Simulation summary

Within r²SCAN, AlRuReSi2 (I4mm) is found to have a total spin moment of 0.00 μB per formula unit. Within r²SCAN, RhAgNaF6 (P4_2nm) is found to have a total spin moment of 1.00 μB per formula unit. Ir2Ni (P-3m1) was studied in r²SCAN, where its total spin moment equals 0.00 μB per formula unit. CrGa3Te6 (P2_1/m) was studied in HSE06+D3, where its total spin moment equals 3.0 μB per formula unit. Within GGA-PBE, Au4Ho (P2_1/m) (remark: 4f moments left out) is found to have a total spin moment of 0.00 μB per formula unit. SnMnAg2S4 (I-42m) was studied in LDA (remark: other calculations of this phase find no net moment), where its total spin moment equals 4.84 μB per formula unit. Ni2SiS4 (Fd-3m) was studied in r²SCAN, where its total spin moment equals 0.00 μB per formula unit. Within r²SCAN+rVV10, CuBr2Cl5 (P21/m) is found to have a total spin moment of 0.00 μB per formula unit. CrCa2O3I (P4/nmm) was studied in r²SCAN+rVV10 (remark: another spin order may be lower), where its total spin moment equals 3.00 μB per formula unit. Within PBE+U, orthorhombic CrNa2O4 is found to have a total spin moment of 0.00 μB per formula unit. HfClF3 (Cmcm) was studied in rev-vdW-DF2, where its total spin moment equals 0.00 μB per formula unit. BiCaTlF6 (P-6) was studied in HSE, where its total spin moment equals 0.00 μB per formula unit. TaCa2N3 (C2/c) was studied in r²SCAN, where its total spin moment equals 0.00 μB per formula unit. Pt2NpGe2 (Cmce) was studied in r²SCAN, where its total spin moment equals 0.00 μB per formula unit. Within GGA-PBE, MnMgCaO4 (Fmm2) is found to have a total spin moment of 0.00 μB per formula unit. Ta5TiC4 (C2/m) was studied in r²SCAN, where its total spin moment equals 0.00 μB per formula unit. Within r²SCAN, Sn2Mn2Y (I4/mmm) (remark: not the ground state) is found to have a total spin moment of 7.83 μB per formula unit. Rh2CaO4 (Cmcm) was studied in GGA-PBEsol, where its total spin moment equals 0.00 μB per formula unit. CoSb2O6 (P-31m) was studied in PBEsol+SOC (remark: not the ground state), where its total spin moment equals 3.00 μB per formula unit. Within r²SCAN, KRbSiF6 (F-43m) is found to have a total spin moment of 0.00 μB per formula unit. Within r²SCAN+rVV10, TcRb2BrCl5 (I4mm) is found to have a total spin moment of 0.00 μB per formula unit. Within GGA-PBEsol, NiPdFe (Cmcm) (remark: another spin order may be lower) is found to have a total spin moment of 3.75 μB per formula unit. cuprorivaite (CuCaSi4O10) was studied in r²SCAN, where its total spin moment equals 1.00 μB per formula unit. Al2Bi2Sr3O3 (P6_3) was studied in r²SCANh, where its total spin moment equals 0.00 μB per formula unit. Within RPBE, ZrTiCrN3 (P3m1) (remark: another spin order may be lower) is found to have a total spin moment of 2.17 μB per formula unit. GaNb2C MAX phase was studied in r²SCAN, where its total spin moment equals 0.00 μB per formula unit. Within r²SCAN, Sn4Hf5 (P6_3/mcm) is found to have a total spin moment of 0.00 μB per formula unit. Within r²SCAN, PbRb2F6 (P-3m1) is found to have a total spin moment of 0.00 μB per formula unit. Within BEEF-vdW, Cu2Ni3Co3 (Pmn2_1) (remark: another spin order may be lower) is found to have a total spin moment of 6.58 μB per formula unit. Ru4CeLa (F-43m) was studied in r²SCAN, where its total spin moment equals 0.00 μB per formula unit. Within r²SCAN+U, NiHgBaF6 (P-31c) is found to have a total spin moment of 2.00 μB per formula unit. Within r²SCAN+rVV10, VCu2Cs2Te4 (C222) is found to have a total spin moment of 1.00 μB per formula unit.